## Zr4BTe4 (space group C2/m)
DFT-r2SCAN results
ħω_p (intraband, unscreened): 2.13 eV
minimum unscreened plasma energy over polarizations: 0.84 eV
position of the lowest plasmon resonance: 17.54 eV
fraction of incident sunlight absorbed by an opaque specimen: 59 %
VLT (10 nm film): 31 %
bandwidth of hyperbolic dispersion: 0.48 eV

## Y3ZnGa3Sn2 intermetallic (space group P-62m)
DFT-r2SCAN results
ħω_p (intraband, unscreened): 3.18 eV
position of the lowest plasmon resonance: 13.89 eV
fraction of incident sunlight absorbed by an opaque specimen: 40 %
VLT (10 nm film): 15 %
bandwidth of hyperbolic dispersion: 0.00 eV
average imaginary part of the interband relative permittivity (800–2500 nm): 33

## C24H12Cl4N4O2S8 (space group P-1)
r2SCAN+rVV10 results
ħω_p (intraband, unscreened): 1.02 eV
minimum unscreened plasma energy over polarizations: 0.05 eV
position of the lowest plasmon resonance: 0.91 eV
interband absorption onset energy: 1.27 eV
photon-energy span of the clear window above the plasmon: 0.36 eV
fraction of incident sunlight absorbed by an opaque specimen: 82 %

## Sc3CBi (space group Cmcm)
DFT-r2SCAN results
ħω_p (intraband, unscreened): 3.20 eV
minimum unscreened plasma energy over polarizations: 1.33 eV
position of the lowest plasmon resonance: 16.13 eV
fraction of incident sunlight absorbed by an opaque specimen: 55 %
VLT (10 nm film): 35 %
bandwidth of hyperbolic dispersion: 0.00 eV

## Mg2PdAg intermetallic (space group Fm-3m)
DFT-r2SCAN results
ħω_p (intraband, unscreened): 8.31 eV
position of the lowest plasmon resonance: 7.77 eV
−ε′/ε″ (633 nm): 4.3
fraction of incident sunlight absorbed by an opaque specimen: 17 %
VLT (10 nm film): 54 %
average imaginary part of the interband relative permittivity (800–2500 nm): 13

## CaRhGe2 (space group Cmcm)
DFT-r2SCAN results
ħω_p (intraband, unscreened): 4.98 eV
minimum unscreened plasma energy over polarizations: 3.70 eV
position of the lowest plasmon resonance: 14.06 eV
−ε′/ε″ (633 nm): 0.30
fraction of incident sunlight absorbed by an opaque specimen: 41 %
VLT (10 nm film): 39 %

## ZrAg2Zn3 intermetallic (space group P4/mmm)
DFT-r2SCAN results
ħω_p (intraband, unscreened): 5.67 eV
minimum unscreened plasma energy over polarizations: 4.40 eV
position of the lowest plasmon resonance: 12.94 eV
−ε′/ε″ (633 nm): 1.1
fraction of incident sunlight absorbed by an opaque specimen: 31 %
VLT (10 nm film): 39 %

## Pt2MnAl intermetallic (space group P4/mmm)
DFT-r2SCAN results
ħω_p (intraband, unscreened): 3.76 eV
minimum unscreened plasma energy over polarizations: 3.51 eV
position of the lowest plasmon resonance: 16.84 eV
−ε′/ε″ (633 nm): 0.05
fraction of incident sunlight absorbed by an opaque specimen: 41 %
VLT (10 nm film): 22 %

## Ti4Ni5Cu intermetallic (space group P4/mmm)
DFT-r2SCAN results
ħω_p (intraband, unscreened): 4.13 eV
minimum unscreened plasma energy over polarizations: 2.63 eV
position of the lowest plasmon resonance: 14.99 eV
fraction of incident sunlight absorbed by an opaque specimen: 42 %
VLT (10 nm film): 25 %
bandwidth of hyperbolic dispersion: 0.00 eV

## Pt4Cu3 intermetallic (space group C2/m)
DFT-r2SCAN results
ħω_p (intraband, unscreened): 4.47 eV
minimum unscreened plasma energy over polarizations: 3.83 eV
−ε′/ε″ (633 nm): 0.73
fraction of incident sunlight absorbed by an opaque specimen: 28 %
VLT (10 nm film): 20 %
bandwidth of hyperbolic dispersion: 0.00 eV

## LaYCu2Ge2 (space group P-3m1)
DFT-r2SCAN results
ħω_p (intraband, unscreened): 2.34 eV
minimum unscreened plasma energy over polarizations: 1.58 eV
position of the lowest plasmon resonance: 13.98 eV
−ε′/ε″ (633 nm): 0.17
fraction of incident sunlight absorbed by an opaque specimen: 50 %
VLT (10 nm film): 36 %

## YbPdCu4 intermetallic (space group F-43m)
DFT-r2SCAN results
ħω_p (intraband, unscreened): 4.05 eV
position of the lowest plasmon resonance: 9.40 eV
−ε′/ε″ (633 nm): 0.47
fraction of incident sunlight absorbed by an opaque specimen: 34 %
VLT (10 nm film): 30 %
average imaginary part of the interband relative permittivity (800–2500 nm): 54

## Sc2VRu5Si2 (scandium vanadium ruthenium silicide) (space group P4/mbm)
DFT-r2SCAN results
ħω_p (intraband, unscreened): 2.43 eV
minimum unscreened plasma energy over polarizations: 1.84 eV
position of the lowest plasmon resonance: 20.99 eV
fraction of incident sunlight absorbed by an opaque specimen: 46 %
VLT (10 nm film): 15 %
bandwidth of hyperbolic dispersion: 0.00 eV

## Rh2AuSi (rhodium gold silicide) (space group P4/mmm)
DFT-r2SCAN results
ħω_p (intraband, unscreened): 5.63 eV
minimum unscreened plasma energy over polarizations: 4.42 eV
position of the lowest plasmon resonance: 18.65 eV
−ε′/ε″ (633 nm): 0.02
fraction of incident sunlight absorbed by an opaque specimen: 39 %
VLT (10 nm film): 21 %

## Zn3Sn intermetallic (space group P-1)
DFT-r2SCAN results
ħω_p (intraband, unscreened): 6.97 eV
minimum unscreened plasma energy over polarizations: 5.62 eV
position of the lowest plasmon resonance: 12.59 eV
−ε′/ε″ (633 nm): 0.82
fraction of incident sunlight absorbed by an opaque specimen: 21 %
VLT (10 nm film): 10 %

## Au5GaSn intermetallic (space group P4/mmm)
DFT-r2SCAN results
ħω_p (intraband, unscreened): 7.15 eV
minimum unscreened plasma energy over polarizations: 6.90 eV
−ε′/ε″ (633 nm): 1.8
fraction of incident sunlight absorbed by an opaque specimen: 20 %
VLT (10 nm film): 31 %
bandwidth of hyperbolic dispersion: 0.00 eV